formula & space group & theory & result \\
\hline
Ca4Y3ScTe8 & R-3m & r²SCAN+rVV10 & Fermi-level DOS projected onto Ca 3d orbitals (per eV per Ca atom) 0.28; Fermi-level DOS projected onto Y 4d orbitals (per eV per Y atom) 1.03; Fermi-level DOS projected onto Sc 3d orbitals (per eV per Sc atom) 1.81; Fermi-level DOS projected onto Te 5s orbitals (per eV per Te atom) 0.004; Fermi-level DOS projected onto Te 5p orbitals (per eV per Te atom) 0.061 \\
Ti$_2$Cu$_2$Au & P4/mbm & DFT (r2SCAN) & Fermi-level DOS projected onto Ti 3d orbitals (per eV per Ti atom) 1.79; Fermi-level DOS projected onto Cu 3d orbitals (per eV per Cu atom) 0.19; Fermi-level DOS projected onto Au 5d orbitals (per eV per Au atom) 0.17 \\
Nb$_4$MoRh$_5$ & Pmmm & DFT (r2SCAN) & Fermi-level DOS projected onto Nb 4d orbitals (per eV per Nb atom) 1.01; Fermi-level DOS projected onto Mo 4d orbitals (per eV per Mo atom) 0.88; Fermi-level DOS projected onto Rh 4d orbitals (per eV per Rh atom) 0.44 \\
Y$_5$Pt$_6$ & Cmmm & DFT (r2SCAN) & Fermi-level DOS projected onto Y 4d orbitals (per eV per Y atom) 0.63; Fermi-level DOS projected onto Pt 5d orbitals (per eV per Pt atom) 0.22 \\
Fe5Rh & C2/m & DFT (r2SCAN) & Fermi-level DOS projected onto Fe 3d orbitals (per eV per Fe atom) 0.39; Fermi-level DOS projected onto Rh 4d orbitals (per eV per Rh atom) 0.20 \\
SrMg$_8$Al$_4$ & I4/mmm & DFT (r2SCAN) & Fermi-level DOS projected onto Sr 4d orbitals (per eV per Sr atom) 0.57; Fermi-level DOS projected onto Al 3p orbitals (per eV per Al atom) 0.41 \\
Ba$_3$AuSi$_2$ & P2$_1$/c & DFT (r2SCAN) & Fermi-level DOS projected onto Ba 5d orbitals (per eV per Ba atom) 0.65; Fermi-level DOS projected onto Au 5d orbitals (per eV per Au atom) 0.049; Fermi-level DOS projected onto Si 3p orbitals (per eV per Si atom) 0.19 \\
TiNb$_2$B$_4$ & Immm & DFT (r2SCAN) & Fermi-level DOS projected onto Ti 3d orbitals (per eV per Ti atom) 0.32; Fermi-level DOS projected onto Nb 4d orbitals (per eV per Nb atom) 0.36; Fermi-level DOS projected onto B 2p orbitals (per eV per B atom) 0.047 \\